First-principles data

* HgAl2GeI8 [C2/m]: r²SCAN+rVV10 E_above_hull 91 meV per atom, E_coh per atom 2.50 eV atom⁻¹, crystal density 4.52 g/cm^3, formation energy E_f calculated with spin–orbit coupling (SOC) -0.481 eV atom⁻¹
* La2FeN3 [C2/c]: r2SCAN E_above_hull 0.0 meV per atom, E_coh per atom 5.68 eV atom⁻¹, crystal density 6.85 g/cm^3
* Ba2HgBr6 [P21/c]: r²SCAN+rVV10 E_above_hull 14 meV per atom, E_coh per atom 3.44 eV atom⁻¹, crystal density 5.35 g/cm^3, formation energy E_f calculated with spin–orbit coupling (SOC) -1.866 eV atom⁻¹
* SbAsSe3 [Pnma]: r²SCAN+rVV10 E_above_hull 14 meV per atom, E_coh per atom 2.99 eV atom⁻¹, crystal density 5.58 g/cm^3, formation energy E_f calculated with spin–orbit coupling (SOC) -0.194 eV atom⁻¹
* Sc2OSe2 [Ibam]: r2SCAN E_above_hull 118 meV per atom, E_coh per atom 5.67 eV atom⁻¹, crystal density 4.82 g/cm^3
* C4H12N4O7Zn [P-1]: r²SCAN+rVV10 E_above_hull 434 meV per atom, E_coh per atom 3.99 eV atom⁻¹, crystal density 2.08 g/cm^3
* HgIn4I2Cl2 [C2/m]: r²SCAN+rVV10 E_above_hull 43 meV per atom, E_coh per atom 2.51 eV atom⁻¹, crystal density 5.56 g/cm^3, formation energy E_f calculated with spin–orbit coupling (SOC) -0.628 eV atom⁻¹
* FePO4 [Cmcm]: r²SCAN+U E_above_hull 0.0 meV per atom, crystal density 3.85 g/cm^3 [observed: density = 3.84 g/cm³ (ε, metastable high-pressure polymorph)]